Calculations on Nb7Ir6 in No. 166 with r2SCAN meta-GGA yield a resistivity times mean free path along worst axis of 18.3 ×10⁻¹⁶ Ω m².
Calculations on Bi3GaTe6 in Cmc21 with r²SCAN with spin–orbit coupling yield a valence spin splitting of 31 meV, a valence spin splitting coefficient α of 1.2 eV Å and a conduction spin splitting of 58 meV.
With HSE06+BSE, we obtain for Mg2AlBiO6 in No. 146 a binding energy of the lowest direct exciton of 0.523 eV and an energy of the lowest bright exciton of 2.479 eV.
Calculations on CsCe2Br6 in No. 162 with r²SCAN+U yield an energy above hull of 27 meV/atom and a density of 3.57 g/cm³.